Calculated properties

When ordered Al0.5In1.5Se5 [#1] is calculated with HSE06+D3, the density is 4.905 g/cm³, the mean distance to the nearest neighbour is 2.450 Å, the lattice constant a is 4.029 Å, the lattice constant b is 8.038 Å, the lattice constant c is 12.58 Å and the mean distance from In to its 4 nearest neighbours is 2.617 Å.
When amorphous arsenic-selenium-sulfur (45 at.% As, 21 at.% Se and 34 at.% S) is calculated with r2SCAN+rVV10 (remark: a learned potential made the glass), the density is 3.66 g/cm³.
When Ra3SrSi2O8 [#15] is calculated with r²SCAN, the density is 6.67 g/cm³ and the cohesive energy is 5.91 eV/atom.
We ran a learned potential on amorphous gallium-germanium-tellurium-selenium (13 at.% Ga, 36 at.% Ge, 40.8 at.% Te and 10.2 at.% Se) and found that its density is 5.177 g/cm³, its number density is 32.703 atoms/nm³ and its mean coordination is 3.186.